r2SCAN predicts that SrAuSn in C2/m has an E_f of -0.7 eV/atom.
PET-OMat-S (machine-learned potential) gives Mg₂B in P3̄m1 an E_f of -0.1 eV/atom.